revPBE+D3 run on blue vitriol (CuSO4·5H2O) finished: formation energy = -0.99 eV per atom [expt.: formation enthalpy -2279.6 kJ/mol for CuSO4(H2O)5, or -1.1251 eV/atom (chalcanthite, 298.15 K)]
r2SCAN+rVV10 run on BPSe4 in I222 finished: formation energy = -0.10 eV per atom
r2SCAN+rVV10 run on monoclinic CdSnCl4 in P2/m finished: formation energy = -1.26 eV per atom
r²SCAN run on tetragonal ErMn2Ge2 in I4/mmm finished: formation energy = -0.56 eV per atom
SevenNet-l3i5 (machine-learned potential) run on Hf2Ti2Se5S3 in P1 (remark: doubtful: it includes the strain energy of another functional's geometry) finished: formation energy = -1.29 eV per atom
r2SCAN+U run on rhombohedral Na2Ta4O11 in R-3c, treated as non-magnetic finished: formation energy = -3.09 eV per atom
r²SCAN run on monoclinic La2SnO in P21/c finished: formation energy = -2.02 eV per atom
PET-OMat-S (machine-learned potential) run on monoclinic Ni2AuAgIn4 in P2/m finished: formation energy = -0.10 eV per atom
r²SCAN run on Sr0.5La0.5Al4 in I4/mmm, random-alloy phase finished: formation energy = -0.32 eV per atom
r²SCAN run on LiY4Ru3 in P4/mmm finished: formation energy = -0.29 eV per atom
r2SCAN+rVV10 run on Cs2Zn3Te4 in Ibam finished: formation energy = -0.86 eV per atom
LDA run on monoclinic ordered GaP0.6As0.4 in Cm (remark: doubtful: it includes the strain energy of another functional's geometry) finished: formation energy = -0.35 eV per atom